Simulation summary

1. BHf2InTi [P4/mmm]: DFT (r2SCAN) electrons per atom (filled shells, Hf 5d) 3.0, band centre from the Fermi level (filled shells, Hf 5d) -2.36 eV, electrons per atom (filled shells, Ti 3d) 2.7, band centre from the Fermi level (filled shells, Ti 3d) -1.69 eV, electrons per atom (filled shells, In 5s) 1.1, band centre from the Fermi level (filled shells, In 5s) -6.24 eV
2. CoMg2 [Fddd]: DFT (r2SCAN) electrons per atom (filled shells, Co 3d) 8.1, band centre from the Fermi level (filled shells, Co 3d) -1.68 eV
3. In3La2Zn3 [Pmmm]: DFT (r2SCAN) electrons per atom (filled shells, La 5d) 2.8, band centre from the Fermi level (filled shells, La 5d) -1.79 eV, electrons per atom (filled shells, La 4f) 0.1, band centre from the Fermi level (filled shells, La 4f) -1.34 eV, electrons per atom (filled shells, Zn 3d) 10, band centre from the Fermi level (filled shells, Zn 3d) -7.16 eV
4. BiCoLaSn2 [P4/mmm]: r2SCAN+rVV10 electrons per atom (filled shells, La 5d) 2.3, band centre from the Fermi level (filled shells, La 5d) -3.18 eV, electrons per atom (filled shells, La 4f) 0.3, band centre from the Fermi level (filled shells, La 4f) -1.77 eV, electrons per atom (filled shells, Co 3d) 8.0, band centre from the Fermi level (filled shells, Co 3d) -2.28 eV
5. Ca4N8Ta3Ti [R-3m]: DFT (r2SCAN) electrons per atom (filled shells, Ti 3d) 2.3, band centre from the Fermi level (filled shells, Ti 3d) -3.92 eV, electrons per atom (filled shells, Ta 5d) 2.9, band centre from the Fermi level (filled shells, Ta 5d) -4.94 eV, electrons per atom (filled shells, N 2p) 4.4, band centre from the Fermi level (filled shells, N 2p) -4.57 eV
6. Cu2Si [C2/m]: DFT (r2SCAN) electrons per atom (filled shells, Cu 3d) 9.7, band centre from the Fermi level (filled shells, Cu 3d) -3.67 eV, electrons per atom (filled shells, Si 3p) 3.2, band centre from the Fermi level (filled shells, Si 3p) -4.67 eV
7. CrIn2Ni9 [P4/mmm]: DFT (r2SCAN) electrons per atom (filled shells, In 5p) 2.5, band centre from the Fermi level (filled shells, In 5p) -4.12 eV
8. Ir3Mg2NiSi4 [P-4m2]: DFT (r2SCAN) electrons per atom (filled shells, Ni 3d) 8.9, band centre from the Fermi level (filled shells, Ni 3d) -2.63 eV, electrons per atom (filled shells, Ir 5d) 8.3, band centre from the Fermi level (filled shells, Ir 5d) -3.99 eV, electrons per atom (filled shells, Si 3p) 3.0, band centre from the Fermi level (filled shells, Si 3p) -4.85 eV
9. CaWO4 [Cmc21]: DFT (r2SCAN) electrons per atom (filled shells, W 5d) 3.0, band centre from the valence band top (filled shells, W 5d) -4.30 eV, electrons per atom (filled shells, O 2p) 5.0, band centre from the valence band top (filled shells, O 2p) -2.31 eV
10. Au4HfY [P4/mmm]: DFT (r2SCAN) electrons per atom (filled shells, Y 4d) 2.3, band centre from the Fermi level (filled shells, Y 4d) -3.04 eV, electrons per atom (filled shells, Hf 5d) 3.1, band centre from the Fermi level (filled shells, Hf 5d) -3.29 eV, electrons per atom (filled shells, Au 5d) 9.6, band centre from the Fermi level (filled shells, Au 5d) -5.20 eV
11. La3Ru2Cu4 [C2/m]: DFT (r2SCAN) electrons per atom (filled shells, La 5d) 2.2, band centre from the Fermi level (filled shells, La 5d) -2.32 eV, electrons per atom (filled shells, La 4f) 0.2, band centre from the Fermi level (filled shells, La 4f) -1.67 eV, electrons per atom (filled shells, Ru 4d) 7.6, band centre from the Fermi level (filled shells, Ru 4d) -1.66 eV
12. Co3Fe5 [Immm]: DFT (r2SCAN) electrons per atom (filled shells, Fe 3d) 6.7, band centre from the Fermi level (filled shells, Fe 3d) -3.07 eV, electrons per atom (filled shells, Co 3d) 7.8, band centre from the Fermi level (filled shells, Co 3d) -2.86 eV
13. GaNTiY2 [P4/mmm]: DFT (r2SCAN) electrons per atom (filled shells, Ga 4p) 2.5, band centre from the Fermi level (filled shells, Ga 4p) -1.76 eV, electrons per atom (filled shells, N 2p) 4.2, band centre from the Fermi level (filled shells, N 2p) -4.36 eV
14. C5H15B10IO2 [P-1]: r2SCAN+rVV10 electrons per atom (filled shells, C 2p) 2.6, band centre from the valence band top (filled shells, C 2p) -5.35 eV, electrons per atom (filled shells, H 1s) 0.8, band centre from the valence band top (filled shells, H 1s) -3.96 eV, electrons per atom (filled shells, B 2p) 2.1, band centre from the valence band top (filled shells, B 2p) -3.79 eV
15. RbS3YZn [Cmcm]: r2SCAN+rVV10 electrons per atom (filled shells, Rb 4p) 6.0, band centre from the valence band top (filled shells, Rb 4p) -9.95 eV, electrons per atom (filled shells, Y 4d) 1.8, electrons per atom (filled shells, Zn 3d) 10, band centre from the valence band top (filled shells, Zn 3d) -6.09 eV, electrons per atom (filled shells, S 3p) 5.0
16. Ag2F6GaTl [R-3]: DFT (r2SCAN) electrons per atom (filled shells, Ga 4s) 0.4, band centre from the valence band top (filled shells, Ga 4s) -6.55 eV, electrons per atom (filled shells, Ga 4p) 0.6, band centre from the valence band top (filled shells, Ga 4p) -4.55 eV, electrons per atom (filled shells, F 2p) 5.6, band centre from the valence band top (filled shells, F 2p) -3.35 eV
17. CuTaTe3 [Pnma]: r2SCAN+rVV10 electrons per atom (filled shells, Te 5p) 4.3, band centre from the Fermi level (filled shells, Te 5p) -3.24 eV
18. AuCaPd2 [P4/mmm]: DFT (r2SCAN) electrons per atom (filled shells, Pd 4d) 9.6, band centre from the Fermi level (filled shells, Pd 4d) -2.27 eV, electrons per atom (filled shells, Au 5d) 9.8, band centre from the Fermi level (filled shells, Au 5d) -4.33 eV
19. GeNbTa [Fmmm]: DFT (r2SCAN) electrons per atom (filled shells, Ta 5d) 4.0, band centre from the Fermi level (filled shells, Ta 5d) -2.45 eV, electrons per atom (filled shells, Nb 4d) 4.3, band centre from the Fermi level (filled shells, Nb 4d) -2.41 eV, electrons per atom (filled shells, Ge 4s) 1.2, band centre from the Fermi level (filled shells, Ge 4s) -10.12 eV
20. reppiaite (H4Mn5O12V2): r2SCAN+U electrons per atom (filled shells, Mn 3d) 5.1, band centre from the valence band top (filled shells, Mn 3d) -2.78 eV, electrons per atom (filled shells, V 3d) 2.9, band centre from the valence band top (filled shells, V 3d) -4.78 eV, electrons per atom (filled shells, O 2p) 5.0, band centre from the valence band top (filled shells, O 2p) -4.23 eV
21. C6H8N10S2Zn [P-1]: r2SCAN+rVV10 electrons per atom (filled shells, H 1s) 0.6, band centre from the valence band top (filled shells, H 1s) -7.60 eV, electrons per atom (filled shells, S 3p) 3.8, band centre from the valence band top (filled shells, S 3p) -3.87 eV
22. ScTiNi4Ga2 [P-6m2]: DFT (r2SCAN) electrons per atom (filled shells, Sc 3d) 1.9, band centre from the Fermi level (filled shells, Sc 3d) -2.05 eV, electrons per atom (filled shells, Ti 3d) 2.8, band centre from the Fermi level (filled shells, Ti 3d) -2.02 eV, electrons per atom (filled shells, Ni 3d) 8.8, band centre from the Fermi level (filled shells, Ni 3d) -2.03 eV
23. CGaRu2Sc [Cmcm]: DFT (r2SCAN) electrons per atom (filled shells, Ga 4p) 2.3, band centre from the Fermi level (filled shells, Ga 4p) -3.07 eV, electrons per atom (filled shells, C 2p) 3.0, band centre from the Fermi level (filled shells, C 2p) -4.86 eV
24. BaO3Si [P21/c]: DFT (r2SCAN) electrons per atom (filled shells, Ba 5p) 5.9, band centre from the valence band top (filled shells, Ba 5p) -10.15 eV, electrons per atom (filled shells, Si 3p) 0.9, band centre from the valence band top (filled shells, Si 3p) -4.00 eV, electrons per atom (filled shells, O 2p) 5.3, band centre from the valence band top (filled shells, O 2p) -2.12 eV